[r2SCAN+rVV10] As2O3 (space group P4_2/n): monolayer thickness excluding van der Waals radii = 1.51 Å, layer strain upon isolation from the bulk = -2.2 %, bulk interlayer spacing = 3.60 Å, shortest distance between atoms in adjacent layers = 2.87 Å